Calculations on TiCu2Ga [Fm-3m] with PET-OMAD-S (machine-learned potential) yield an arithmetic mean of the Voigt and Reuss shear moduli of 32.29 GPa, an E_Hill of 89.59 GPa, a c11 of 141.4 GPa, a c12 of 127.9 GPa, a c44 of 78.21 GPa and a polycrystalline Poisson's ratio ν (Hill average) of 0.387.

With MACE-MPA-0 (machine-learned potential), we obtain for NbZr3O8 [I4/mmm] an arithmetic mean of the Voigt and Reuss shear moduli of 89.36 GPa, an E_Hill of 238.2 GPa, a c11 of 519.3 GPa, a c12 of 96.87 GPa, a c13 of 95.85 GPa and a c33 of 520.8 GPa.

Calculations on MoTaW2 [P4/mmm] with PET-OMAD-S (machine-learned potential) yield an arithmetic mean of the Voigt and Reuss shear moduli of 93.55 GPa, an E_Hill of 250.4 GPa, a c11 of 378.9 GPa, a c12 of 206.0 GPa, a c13 of 188.8 GPa and a c33 of 396.0 GPa.

With PBEsol, we obtain for ordered Mg0.5Zn0.5O [R3m] an arithmetic mean of the Voigt and Reuss shear moduli of 42.78 GPa, an E_Hill of 115.9 GPa, a c11 of 214.2 GPa, a c12 of 104.4 GPa and a c13 of 83.90 GPa.